NiRuS4 in P2_1/c, #14 by r²SCAN => calculated Eg (direct) 0.56 eV
HfTiN in C2/m by r²SCAN => magnitude of the Ti quadrupole coupling constant 3.55 MHz, highest Ti NQR frequency 0.754 MHz, zz component of the N electric-field-gradient tensor in its principal axis system -0.27 ×10²¹ V/m², η of the EFG at N 0.62, magnitude of the N quadrupole coupling constant 0.134 MHz, highest N NQR frequency 0.122 MHz
Sr7NbSi2N9 in P2_1/m, #11 by r²SCAN => volume per atom 16.4 Å³ per atom
Pd8Pt2Sb in C2/m, #12 by r²SCAN => ωp 3.53 eV, RMS Fermi velocity 2.65 ×10⁵ m/s, interconnect figure of merit ρλ 12.7 ×10⁻¹⁶ Ω m², ħω_p,min 3.12 eV, ωp,max 3.75 eV, ρλ along the most favorable axis 11.5 ×10⁻¹⁶ Ω m²